## Bi3Nb12WO36 [P1]
r²SCAN results
unit cell volume (Z = 1): 671.8 Å³